First-principles data

Task: estimate the r2SCAN result for Sc2InAl2 (P4/mbm).
Answer: plasma frequency 2.86 eV, rms Fermi velocity 4.49 ×10⁵ m/s, resistivity times mean free path 28.4 ×10⁻¹⁶ Ω m², lowest plasma frequency 2.51 eV, highest plasma frequency 3.47 eV and resistivity times mean free path along best axis 20.3 ×10⁻¹⁶ Ω m²

Task: estimate the r2SCAN result for La5Zn2Ga5 (C2/m).
Answer: plasma frequency 2.45 eV, rms Fermi velocity 3.22 ×10⁵ m/s, resistivity times mean free path 28.4 ×10⁻¹⁶ Ω m², lowest plasma frequency 2.08 eV, highest plasma frequency 2.64 eV and resistivity times mean free path along best axis 25.6 ×10⁻¹⁶ Ω m²